CaMg2Sb2 in P-3m1 / SG4 / unit cell volume 138.7 Å³ / number of atoms in the cell 5 / volume per atom 27.74 Å³
YSn2 in P6/mmm / r2SCAN / unit-cell volume 80.63 Å³ / number of atoms in the cell 3
CaZn2F6 in P63/mcm / r2SCAN / unit cell volume 235.8 Å³ / number of formula units Z 2 / volume per atom 13.10 Å³
CuPt-ordered InGaSb2 / r2SCAN / volume of the conventional unit cell (hexagonal axes) 384.8 Å³ / number of formula units Z 3
HgZnSe2 in R3m / SevenNet-l3i5 (machine-learned potential) / unit cell volume (hexagonal axes) 325.6 Å³ / number of formula units Z 3
NbMoC2 in P-62m / WC / unit cell volume 129.4 Å³ / number of atoms in the cell 12 / volume per atom 10.78 Å³
MgHfGa2 in P4/mmm / r2SCAN / volume of the unit cell 69.92 Å³ / number of atoms in the cell 4
ScGeSb in P4/nmm / TM / cell volume 124.4 Å³ / number of atoms in the cell 6